{"formula": "FeCoSi", "sg": "P-62m", "xc": "DFT (PBEsol)", "volume of the unit cell [Å³]": 100.1, "number of formula units Z": 3, "volume per atom [Å³]": 11.12}